Calculated properties

When SnLa2MgO6 (space group R-3) is calculated with PBEsol, the cell volume (hexagonal axes, 30 atoms) is 383.1 Å³.
We ran r²SCAN on RuZr2Sr3O9 (space group P4/mmm) and found that its cell volume is 204.1 Å³ and its number of atoms in the cell is 15.